DFT results

hybrid DFT (HSE06) predicts that the complex formed by a F-for-O substitution and a Sr-for-Zr substitution in monoclinic zirconia in P2₁/c has a binding energy Eb (energy cost of separating the pair) for Fermi energy at mid-gap of 0.86 eV and a binding energy Eb (energy cost of separating the pair) for Fermi energy at the conduction band edge of 0.73 eV. hybrid DFT (HSE06) gives the complex formed by a Ca-for-Hf substitution and a Mg-for-Hf substitution in monoclinic hafnium oxide in P2₁/c (remark: the host may rearrange around Ca_Hf–Mg_Hf(-2)) a binding energy Eb (energy cost of separating the pair) for (Ca(Hf)-Mg(Hf))²⁻ formed from Ca(Hf)²⁻ + Mg(Hf)⁰ of 0.81 eV. PBE0 gives the complex formed by a B-for-Si substitution and a Ge-for-Si substitution in quartz (silica) in P3₂21 a binding energy Eb (energy cost of separating the pair) for (B(Si)-Ge(Si))⁰ formed from B(Si)⁰ + Ge(Si)⁰ of 0.10 eV. hybrid DFT (HSE06) gives C on Si's site next to Ge on Si's site in beta-Si3N4 in P63/m (remark: the host may rearrange around C_Si–Ge_Si(-4); some electrons of C_Si–Ge_Si(-4) may be the host's own; C_Si–Ge_Si(-4) may not be converged; C_Si(-4) can rearrange into a lower defect; some electrons of C_Si(-4) may be the host's own; C_Si(-4) may not be converged) a binding energy Eb (energy cost of separating the pair) for Fermi energy at the conduction band edge of -1.15 eV.